Computed values

r2SCAN gives AlPd4Sc2Y (R-3m, no. 166) a convex hull distance ΔE_hull of 42 meV per atom, a cohesive energy Ec of 4.92 eV per atom, a density of states at the Fermi level of 0.56 per eV per atom, a bare electronic specific heat coefficient γ of 10.48 mJ/(mol K²) and a mass per unit volume of 7.24 g/cm³.
r2SCAN gives Zn4Y3Si4 (Immm, no. 71) a convex hull distance ΔE_hull of 7 meV per atom, a cohesive energy Ec of 3.96 eV per atom, a density of states at the Fermi level of 0.26 per eV per atom, a bare electronic specific heat coefficient γ of 6.7 mJ/(mol K²) and a mass per unit volume of 5.28 g/cm³.
PBEsol+DMFT gives CrIr3 (Pm-3m) a γ of 17.536 mJ/(mol K²).
PBEsol+DMFT predicts that MoTiGe4 (F222, no. 22) has a γ of 7.422 mJ/(mol K²).